At the DFT (r2SCAN) level, triclinic Y$_{3}$Mn$_{2}$Ru$_{4}$ (space group P$\bar{1}$, no. 2) shows an energy above hull of 0.0 meV/atom, a cohesive energy of 5.19 eV/atom, a states at Fermi level of 0.69 per eV per atom, an unenhanced Sommerfeld coefficient of 14.58 mJ/(mol K²) and a density of 8.04 g/cm³. According to PBEsol+DMFT, hexagonal Ni$_{2}$GaGe (space group P6$_{3}$/mmc, no. 194) has an electronic heat capacity coefficient γ of 3.292 mJ/(mol K²). At the PBEsol+DMFT level, Fe2GaC (space group P63/mmc) (remark: not the ground state) shows an electronic heat capacity coefficient γ of 26.472 mJ/(mol K²). At the PET-OMAD-S (machine-learned potential) level, tetragonal SnSi$_{2}$ (space group I$\bar{4}$m2, no. 119) shows a lowest optical phonon at the zone centre (negative if imaginary) of 60.75 cm⁻¹, a mean linear thermal expansion coefficient at 300 K of 3.774 10⁻⁶/K, a mean Grüneisen parameter at 300 K of 0.504, a heat capacity at constant pressure at 300 K of 65.52 J/(mol K) and an entropy at 298.15 K of 84.84 J/(mol K). At the DFT (r2SCAN) level, Sc3FeRu4 (space group P4/mmm) shows an energy above hull of 53 meV/atom, a cohesive energy of 5.62 eV/atom, a states at Fermi level of 0.73 per eV per atom, an unenhanced Sommerfeld coefficient of 13.84 mJ/(mol K²) and a density of 7.98 g/cm³. At the PET-OMAD-S (machine-learned potential) level, tetragonal magnesium germanium arsenide (MgGeAs2) (space group I$\bar{4}$2d, no. 122) shows a mean linear thermal expansion coefficient at 300 K of 5.320 10⁻⁶/K, a mean Grüneisen parameter at 300 K of 0.558, a heat capacity at constant pressure at 300 K of 92.64 J/(mol K) and an entropy at 298.15 K of 133.96 J/(mol K). At the PBEsol+DMFT level, hexagonal GdCo$_{3}$B$_{2}$ (space group P6/mmm, no. 191) shows an electronic heat capacity coefficient γ of 8.844 mJ/(mol K²). At the DFT (r2SCAN) level, monoclinic Cu$_{2}$Mg$_{11}$O$_{13}$ (space group C2/m, no. 12) shows an isochoric heat capacity (50 K) of 21 J/(mol K), an isochoric heat capacity (100 K) of 130 J/(mol K), an isochoric heat capacity (200 K) of 364 J/(mol K), an isochoric heat capacity (298 K) of 486 J/(mol K), an isochoric heat capacity (600 K) of 601 J/(mol K) and an isochoric heat capacity (1000 K) of 632 J/(mol K).